DFT results

Calculations on NiMnO2 (space group Pmma) with r2SCAN+U yield a crystallographic density Dx of 6.02 g/cc.
Calculations on La4AsN3 (space group Pmmn) with r2SCAN yield a crystallographic density Dx of 5.97 g/cc and an E_coh per atom of 5.64 eV per atom.
With r2SCAN+rVV10, we obtain for magnesium tellurite (MgTeO3) (space group Cmc21) a crystallographic density Dx of 4.40 g/cc and an E_coh per atom of 4.46 eV per atom.
Calculations on AgRu2P3 (space group Pnma) with r2SCAN+rVV10 yield a crystallographic density Dx of 7.59 g/cc, an E_compound − E_competing phases of 284 meV atom⁻¹, an E_coh per atom of 4.81 eV per atom and a N(EF) of 0.28 per eV per atom.
Calculations on Fr2Na3Cl5 (space group C2/m) with PBEsol yield a crystallographic density Dx of 3.790 g/cc, a ⟨dNN⟩ of 2.892 angstrom, a lattice constant a of 15.29 angstrom, a cell length b of 4.447 angstrom, a c-axis lattice parameter of 10.86 angstrom and a conventional-cell β of 124.8 degrees.
Calculations on Ta2Ge (space group I4/mcm) with r2SCAN yield a crystallographic density Dx of 14.37 g/cc, an E_compound − E_competing phases of 59 meV atom⁻¹, an E_coh per atom of 6.93 eV per atom and a N(EF) of 0.59 per eV per atom.
Calculations on amorphous Ni53Fe17Co16B14 with r2SCAN (remark: a learned potential made the glass; some cells are partly ordered) yield a mass density ρm of 8.34 g/cc.
Calculations on NaAgC2 (space group P4/mmm) with HSE06 yield a crystallographic density Dx of 3.367 g/cc, a ⟨dNN⟩ of 1.817 angstrom, a lattice constant a of 3.787 angstrom, a c-axis lattice parameter of 5.328 angstrom and a mean distance d_avg of the 2 nearest atoms from the Ag site of 2.045 angstrom.
With r2SCAN, we obtain for IrCaBO5 (space group P-1) a crystallographic density Dx of 6.45 g/cc.
Calculations on InAg3Cu (space group Pnma) with r2SCAN yield a crystallographic density Dx of 9.74 g/cc, an E_compound − E_competing phases of 89 meV atom⁻¹, an E_coh per atom of 2.94 eV per atom and a N(EF) of 0.30 per eV per atom.
With r2SCAN, we obtain for ordered Zr0.75Ti0.25O2 (space group Fmm2) (nonmagnetic calculation) a crystallographic density Dx of 5.62 g/cc and an E_coh per atom of 7.32 eV per atom.
Calculations on amorphous Al0.63Si0.32B0.05O0.955N0.47 with r2SCAN+rVV10 (remark: a learned potential made the glass) yield a dens. of 2.966 g/cc, an elastic modulus of 156.481 GPa, an avg. CN of cations of 4.165, an average bond distance of 1.775 angstrom and a formation energy relative to the pure elements of -2.407 eV per atom.
With r2SCAN, we obtain for Fe2Zn3Ba4Si3O16 (space group P1) a crystallographic density Dx of 4.67 g/cc, an E_compound − E_competing phases of 28 meV atom⁻¹ and an E_coh per atom of 5.53 eV per atom.
Calculations on Hf5B6 (space group Cmmm) with r2SCAN yield a crystallographic density Dx of 11.97 g/cc, an E_compound − E_competing phases of 14 meV atom⁻¹, an E_coh per atom of 7.16 eV per atom and a N(EF) of 0.31 per eV per atom.
With r2SCAN, we obtain for BaGeWO6 (space group P312) a crystallographic density Dx of 6.21 g/cc, an E_compound − E_competing phases of 82 meV atom⁻¹ and an E_coh per atom of 5.88 eV per atom.
Calculations on Zr7Cu2O16 (space group Fddd) with r2SCAN yield a crystallographic density Dx of 6.01 g/cc, an E_compound − E_competing phases of 100 meV atom⁻¹ and an E_coh per atom of 6.89 eV per atom.
Calculations on amorphous 59Bi2O3-41Nb2O5 (mol%) with r2SCAN+rVV10 (remark: a learned potential made the glass) yield a dens. of 6.983 g/cc, an elastic modulus of 63.212 GPa, an avg. CN of cations of 5.672, an average bond distance of 2.184 angstrom and a formation energy relative to the pure elements of -2.105 eV per atom.
Calculations on MoTa2Ti (space group F-43m) with r2SCAN yield a crystallographic density Dx of 12.38 g/cc, an E_compound − E_competing phases of 128 meV atom⁻¹, an E_coh per atom of 6.55 eV per atom and a N(EF) of 1.48 per eV per atom.
Calculations on Au2LaSi2 (space group P4/nmm) with PBEsol yield a crystallographic density Dx of 10.17 g/cc, a ⟨dNN⟩ of 2.656 angstrom, a lattice constant a of 4.391 angstrom, a c-axis lattice parameter of 9.973 angstrom and a mean distance d_avg of the 18 nearest atoms from the La site of 3.378 angstrom.
Calculations on amorphous 77.3SiO2-18.4Ta2O5-4.3Y2O3 (mol%) with a learned potential yield a dens. of 3.887 g/cc, an atom density of 65.046 atoms/nm³ and a cation coordination number (average) of 4.535.
With r2SCAN+rVV10, we obtain for C6H5O4N3 (space group P21/c) a crystallographic density Dx of 1.77 g/cc, an E_compound − E_competing phases of 513 meV atom⁻¹ and an E_coh per atom of 4.80 eV per atom.
With r2SCAN, we obtain for CrP2F (space group Cmcm) a crystallographic density Dx of 3.49 g/cc.
Calculations on amorphous 37.9B2O3-40MgO-22.1CaO (mol%) with r2SCAN+rVV10 (remark: a learned potential made the glass) yield a dens. of 2.653 g/cc, an elastic modulus of 76.260 GPa, an avg. CN of cations of 4.298, an average bond distance of 1.874 angstrom and a formation energy relative to the pure elements of -2.827 eV per atom.
Calculations on bismuth(III) oxide (Bi2O3) (space group Cmc21) with r2SCAN yield a crystallographic density Dx of 8.12 g/cc, an E_compound − E_competing phases of 45 meV atom⁻¹ and an E_coh per atom of 3.83 eV per atom. In the lab, Bi2O3 (monoclinic, P21/c) shows a cohesive energy of 3.573 eV per atom (0 K). In the lab, Bi2O3 (α, P21/c) shows a density of 9.2 g/cm³ (directly measured density).